{"formula": "La4Ru4Si3Ge", "sg": "I4mm", "xc": "DFT (r2SCAN)", "unit cell volume [Å³]": 522.7, "number of formula units Z": 2}
{"formula": "CoCuO4", "sg": "Cmmm", "xc": "DFT (PBEsol)", "unit cell volume [Å³]": 108.7, "number of formula units Z": 2}